First-principles data

1. Bi₄In₅Sn₂ (P2/m, #10), Bi_{In}⁰ (site 2 of 3), 33-site supercell, all Δμ = 0 relative to the elemental phases: HSE06 (remark: doubtful: it includes the strain energy of another functional's geometry) ΔEf 0.2 eV
2. Hf₂O₆Ti (C2/c, #15): r2SCAN formation energy from the elements -3.6 eV per atom
3. Ac₂PaRb₃Te₆ (C2/m, #12): r2SCAN+rVV10 electronic density of states at the Fermi level N(EF) 0.47 per eV per atom
4. F₁₂Hg₂Rb₅ (C2/m, #12): r2SCAN ⟨q_Bader⟩(Rb) 0.92 e, ⟨q_Bader⟩(Hg) 1.42 e, ⟨q_Bader⟩(F) -0.62 e
5. Ru₂Si₂Sr (Fddd, #70): r2SCAN minimum Ru–Si interatomic distance 2.31 Å, minimum Sr–Si interatomic distance 3.30 Å
6. monolayer ZrSe2 on VS2: r2SCAN+rVV10 work of adhesion W_adh for rigid separation 0.278 J/m², equilibrium interlayer distance deq 3.29 Å, WF of the contact 5.68 eV, sheet-induced vacuum level shift -0.113 eV
7. silver cobalt oxide (P6₃/mmc, #194), F_{O}, Wyckoff 4e, x = 0, y = 0, z = 0.09: r2SCAN with HSE06 band edges (remark: further charges may be stable) unpaired electron number in the q = +1 state 0.00, unpaired electron number in the q = 0 state 1
8. Hf2ZrGeO8 (I-42m): r2SCAN ⟨q_Bader⟩(Hf) 2.74 e, ⟨q_Bader⟩(Zr) 2.74 e, ⟨q_Bader⟩(Ge) 2.49 e, ⟨q_Bader⟩(O) -1.34 e